DFT results

1. CsZn2BO3Cl2 in R32: GW (G0W0@HSE06) theoretical smallest direct gap 7.595 eV
2. orthorhombic KCuAlF$_{6}$ in Pnma, no. 62: r²SCAN+U field gradient Vzz (K) 0.90 ×10²¹ V/m², field gradient's asymmetry (K) 0.86, quadrupole coupling size (K) 1.31 MHz, highest NQR line (K) 0.734 MHz, field gradient Vzz (Cu) 26.9 ×10²¹ V/m², field gradient's asymmetry (Cu) 0.26
3. perovskite RbMnF$_{3}$ in Pm$\bar{3}$m, no. 221, at 300 kelvin: r²SCAN+U median free path (heat carriers) 2.8 nm, median speed (heat carriers) 2.4 km/s, median lifetime (heat carriers) 1.2 ps
4. PdInBi3 in C2/m: r²SCAN+rVV10 absorption of a small sphere in water (400 to 700 nm) 11 μm²/μm³, absorption of a small sphere in water (700 to 1350 nm) 3.0 μm²/μm³